Computed values

DFT-r2SCAN run on Al1 C1 Mo1 Y1 (space group F4̄3m) finished: cell volume = 1081 Å³, number of atoms in the cell = 64
HSEsol run on Cd1 N3 P1 Zn1 (space group Cc) finished: volume of the unit cell (Z = 4) = 269.5 Å³
r²SCAN+rVV10 run on Cd1 Se2 Te1 Zn2 (space group Cmc2₁) finished: cell volume (24 atoms) = 625.7 Å³, volume per atom = 26.07 Å³
DFT-r2SCAN run on MnPt6Cu5 (space group Cmmm) finished: unit cell volume = 328.1 Å³, number of atoms in the cell = 24, volume per atom = 13.67 Å³
DFT-PBEsol run on Ba2 Cr1 O6 U1 (space group Fm3̄m) finished: unit cell volume (Z = 4) = 559.4 Å³, volume per atom = 13.99 Å³
DFT-PBEsol run on N2 O1 Ta1 Y1 (space group Pmc2₁) finished: unit cell volume (10 atoms) = 128.2 Å³
DFT-PBE run on Nb1 O5 Sb1 (space group Cc) finished: cell volume V (28 atoms) = 342.8 Å³, volume per atom = 12.24 Å³
rSCAN run on Ge1 Si1 (space group Ama2) finished: unit cell volume = 342.5 Å³, number of formula units Z = 8
DFT-HSE06 run on Sr7Sn23Sb2O32 (space group P1) finished: unit cell volume (64 atoms) = 1217 Å³
DFT-r2SCAN run on O6 Sc3 Y1 (space group R3̄) finished: cell volume (hexagonal axes) = 764.5 Å³, number of formula units Z = 6
DFT-PBEsol run on Mn3Fe9Co2Ni (space group Cm) (remark: doubtful) finished: volume of the conventional unit cell = 304.3 Å³, number of formula units Z = 2, volume per atom = 10.14 Å³
DFT-r2SCAN run on Au1 Co4 Ti1 (space group F4̄3m) finished: unit cell volume (Z = 4) = 304.8 Å³
DFT-r2SCAN run on Mg1 Te4 Zn3 (space group R3m) finished: cell volume (hexagonal axes) = 715.6 Å³, number of formula units Z = 3
rVV10 run on iron triiodide (space group P3̄1m) (remark: doubtful) finished: unit cell volume = 256.6 Å³, number of formula units Z = 2, volume per atom = 32.07 Å³
DFT-r2SCAN run on Sn2 Y1 Zn1 (space group P4/nmm) finished: unit cell volume (Z = 2) = 186.0 Å³, volume per atom = 23.25 Å³
DFT-r2SCAN run on Ru1 Y5 (space group C2/m) finished: cell volume (12 atoms) = 347.2 Å³
DFT-r2SCAN run on In3Ga5O12 (space group Ia-3d) finished: cell volume V = 1776 Å³, number of formula units Z = 8
DFT-r2SCAN run on Hf2Ge3Te (space group Cmcm) finished: conventional cell volume = 499.4 Å³, number of formula units Z = 4
rev-vdW-DF2 run on ordered ReS₀.₅Se₀.₂₅Te₁.₂₅ (space group P3m1) finished: cell volume (12 atoms) = 263.1 Å³
DFT-r2SCAN run on Hf1 Pd1 S3 (space group C2/m) finished: volume of the unit cell = 427.0 Å³, number of formula units Z = 4
PET-OMAD-S (machine-learned potential) run on Lu (space group P63/mmc) finished: unit cell volume (2 atoms) = 54.09 Å³
PBE+U run on Cs6 Mn2 O7 (space group P2₁/c) finished: unit cell volume = 743.1 Å³, number of formula units Z = 2
MACE-MPA-0 (machine-learned potential) run on rock-salt strontium monosulfide (space group Fm3̄m) finished: conventional cell volume = 222.6 Å³, number of formula units Z = 4
DFT-PBEsol run on O6 Rh2 Sr1 (space group P3̄1m) (remark: doubtful) finished: unit-cell volume (Z = 1) = 120.6 Å³
r²SCAN+rVV10 run on Br4 Ga2 Sr1 (space group C2/m) finished: cell volume V (Z = 2) = 439.2 Å³
DFT-HSE06 run on Ba1 O4 Pb3 (space group P6̄2c) finished: unit cell volume (Z = 2) = 340.3 Å³, volume per atom = 21.27 Å³
DFT-PBEsol run on Cu1 Hg2 In1 Se4 (space group I4̄) finished: volume of the unit cell (16 atoms) = 421.5 Å³
PET-MAD-S 1.6 (machine-learned potential) run on C1 Ge7 (space group P3m1) finished: cell volume (Z = 1) = 160.6 Å³, volume per atom = 20.08 Å³
DFT (LDA) run on 3R-moly disulfide (space group R3m) finished: cell volume V (hexagonal axes, Z = 3) = 151.5 Å³, volume per atom = 16.83 Å³
DFT-r2SCAN run on B4 Mn2 W1 (space group Immm) finished: cell volume (Z = 2) = 119.4 Å³
GFN1-xTB (tight binding) run on As1 Bi3 Se2 Te4 (space group Imm2) finished: volume of the conventional unit cell (Z = 2) = 521.6 Å³, volume per atom = 26.08 Å³
r²SCAN+rVV10 run on hexagonal Li2O2 (space group P63/mmc) finished: unit-cell volume (Z = 2) = 62.96 Å³